Computed values

## tetragonal thallium monosulfide (I4/mcm, No. 140)
HSE06 + SOC results
undoped electrical conductivity over relaxation time at 600 K: 0.00024 ×10¹⁸ per Ω m s
undoped electrical conductivity over relaxation time at 900 K: 0.013 ×10¹⁸ per Ω m s

## SrMgGe (Pnma)
r²SCAN + SOC results
remark: The undoped crystal's own electrons and holes change the coefficient by 10 μV/K or more up to 10¹⁹ per cm³ at 600 K and up to 10²⁰ at 900 K, and the second set's often at heavier doping and lower temperature too. Those values, of which some even have their sign reversed, hang on the gap, and on giving electrons and holes the same relaxation time. r2SCAN usually makes a gap too narrow. HSE06 gives these bands a gap of 0.35 eV
undoped electrical conductivity over relaxation time at 300 K: 0.0082 ×10¹⁸ per Ω m s
undoped electrical conductivity over relaxation time at 600 K: 0.34 ×10¹⁸ per Ω m s
undoped electrical conductivity over relaxation time at 900 K: 1.7 ×10¹⁸ per Ω m s